Simulation summary

[PET-OMat-S (machine-learned potential)] MoSi2-type AlAu2 (I4/mmm): volume of the conventional unit cell (6 atoms) = 100.4 Å³
[r²SCAN] Cu₂P₄SiSn (C2): volume of the conventional unit cell = 308.5 Å³, number of formula units Z = 2
[r²SCAN] Al₅HfMnNi (I4mm): volume of the conventional unit cell = 237.1 Å³, number of atoms in the cell = 16
[optB88-vdW] CO₂ (C2): volume of the conventional unit cell = 224.3 Å³, number of formula units Z = 8
[GGA-PBEsol] AuInS₃ (Cc): volume of the conventional unit cell (Z = 4) = 462.4 Å³
[r²SCAN+rVV10] CdGe₄Th₅ (R3m): volume of the conventional unit cell (hexagonal axes) = 865.5 Å³, number of atoms in the cell = 30, volume per atom = 28.85 Å³
[r²SCAN+rVV10] Rb3ScCr2Se6 (C2/m): volume of the conventional unit cell (24 atoms) = 607.2 Å³
[GGA-PBEsol] PbTi₂ (Cmcm): volume of the conventional unit cell (12 atoms) = 222.6 Å³, volume per atom = 18.55 Å³
[r²SCAN] Co₂IrTi (P4/mmm): volume of the conventional unit cell = 51.08 Å³, number of formula units Z = 1, volume per atom = 12.77 Å³
[GGA-PBE] Ca2Cd2O3S (P4/mmm): volume of the conventional unit cell = 129.1 Å³, number of atoms in the cell = 8
[r²SCAN] ErPtIn (P-62m): volume of the conventional unit cell = 190.3 Å³, number of formula units Z = 3
[r²SCAN+rVV10] BiAlS3 (P21/m): volume of the conventional unit cell (Z = 2) = 253.9 Å³, volume per atom = 25.39 Å³